Computed values

| crystal | space group | system | theory | remark | result |
|---|---|---|---|---|---|
| KTl2NbSe4 | I-42m | - | vdW-DF-cx | - | direction-averaged hole mass m_h (harmonic mean) 0.517 m₀ |
| Sr2PtIn2 | C2/m | - | r2SCAN meta-GGA | - | DOS(E_F) (with SOC) 0.56 per eV per atom |
| Cd2ZnSe3 | Imm2, #44 | N_{Se}, Wyck. 2b, frac. coords. 0 0.5 0.72 | r²SCAN+rVV10 with HSE06 band edges | further charges may be stable | unpaired-spin count for q = 0 1; unpaired-spin count for q = -1 0.00 |
| amorphous HfO (atomic ratio Hf:O = 33.3:66.7) | - | Re_{Hf}, site-to-site average | HSE06 hybrid DFT | this method failed its lab check; a learned potential made the glass | (0/−1) thermodynamic transition level above the valence band edge 3.78 eV; (0/−1) thermodynamic transition level below the conduction band edge 1.84 eV |